Computed values

C14H15NOS in Pc
functional: r2SCAN+rVV10 shifted to the HSE06 gap
refractive index at 5° from [001] at a wavelength of 589 nm: 1.71
refractive index for 589 nm light polarised parallel to the b-axis: 1.83
RI at 589 nm (almost normal to the bc plane): 1.97

Ce6TaO12 (cerium tantalum oxide) in R-3
functional: HSE06
theoretical band gap Eg: 0.00 eV

HfNCl/MoS2 van der Waals heterostructure
functional: HSE06 with r2SCAN's spin-orbit shift
theoretical band gap of MoS2: 2.074 eV
theoretical band gap of HfNCl: 3.373 eV

CsF4 in P21/c
functional: r2SCAN shifted to the HSE06 gap
threshold energy for direct absorption of 1 per micrometer: 4.13 eV
theoretical absorption edge offset above Eg: 0.01 eV
threshold energy for direct absorption of 10 per micrometer: 4.18 eV
direct absorption coefficient at 589 nm: 0.00 per μm
ideal solar cell efficiency for a 0.5 μm thick absorber with direct absorption only: 0.0 %

Zn2GeS4 in I-42m
functional: HSE06
high-frequency dielectric constant: 5.16
real part of the refractive index: 2.27
birefringence magnitude: 0.039
electronic zero-frequency reflectivity R(0): 0.151
electronic contribution to the polarizability: 20.6 Å³ per formula unit

SrLa4Se5 (strontium lanthanum selenide) in I4/mmm
functional: HSEsol
density of states N(E) averaged over approximately EF ± 0.2 eV: 0.416 states/eV per atom

Ba2YAlS5 (barium yttrium aluminum sulfide) in Cmc21
functional: r2SCAN
remark: signs depend on the cell's orientation
NLO coefficient d32: 3.26 pm/V
NLO coefficient d31: -2.46 pm/V
NLO coefficient d33: 2.37 pm/V

Pd5GaP (palladium gallium phosphide) in P4/mmm, (100) surface plane, terminated by a half layer of Pd2Ga over Pd3P
functional: r2SCAN
WF: 4.52 eV

cubic GaN (110) on VFeSb (110)
functional: r2SCAN+rVV10
W_sep: 2.13 J/m^2
minimum distance across the interface d_min: 1.97 Å
dipole-induced potential shift at the interface: 0.299 eV

KAgYCl6 in C2
functional: HSE06
largest magnitude of the magnetisation integrated over one Ag-centred atomic sphere: 0.43 Bohr magnetons
largest magnitude of the magnetisation integrated over one Cl-centred atomic sphere: 0.13 Bohr magnetons

Bi2FeO6 in P321
functional: r2SCAN+U
maximum local moment m_max: 3.96 Bohr magnetons
saturation magnetic polarisation Js: 0.45 T
abs(P(EF)): 11 %
E(lowest non-FM order) − E(FM): 6 meV per magnetic atom

Ba2Pd6SbAs in R-3m
functional: r2SCAN
principal EFG component Vzz at the Ba site: -2.53 ×10²¹ V/m²
barium electric field gradient (EFG) asymmetry parameter: 0.00
magnitude of CQ(Ba): 14.4 MHz
highest-frequency Ba NQR line: 7.21 MHz
principal EFG component Vzz at the Sb site: -9.19 ×10²¹ V/m²
antimony electric field gradient (EFG) asymmetry parameter: 0.00